Computed values

formula  symmetry  method  absorptive part of the interband relative permittivity at 3 eV  absorptive part of the interband relative permittivity at 5 eV
Ti3ZnC  C2/m  r²SCAN  13  8.2
FeRhPd2  P4mm  r²SCAN  14  5.4